Calculated properties

Boltzmann equation in r2SCAN predicts that tetragonal AlHg₂AgS₄ (I4̄2m, tetragonal) has a mean relative spectral width of the phonon modes at 300 K from Boltzmann transport theory at the r²SCAN level of 8.29 %. Boltzmann equation in r2SCAN predicts that scheelite-type TcRbO₄ has a mean relative spectral width of the phonon modes at 300 K from Boltzmann transport theory at the r²SCAN level of 13.96 %.